Computed values

Li3BaCrN3 [R-3] by r2SCAN => unsigned quadrupole coupling constant (QCC) of Ba 81.4 MHz, frequency of the uppermost Ba NQR line 40.7 MHz, chromium electric field gradient (V$_{zz}$) 2.46 ×10²¹ V/m², asymmetry parameter η of the Cr EFG tensor 0.02, unsigned quadrupole coupling constant (QCC) of Cr 8.92 MHz, frequency of the uppermost Cr NQR line 4.46 MHz